Computed values

With DFT (PBEsol), we obtain for Al1 Ga3 In1 Sb5 (#44) a lowest optical-branch frequency at the BZ center (negative for an imaginary mode) of 36.50 cm-1, a directionally averaged lattice thermal conductivity κL at 300 K of 12.03 W m⁻¹ K⁻¹ and an average κL at 300 K (isotopically pure) of 12.16 W m⁻¹ K⁻¹.
With PET-OMat-S (machine-learned potential), we obtain for Cr1 Hf1 Ir2 (#10) a volume per atom of 15.4 Å3/atom.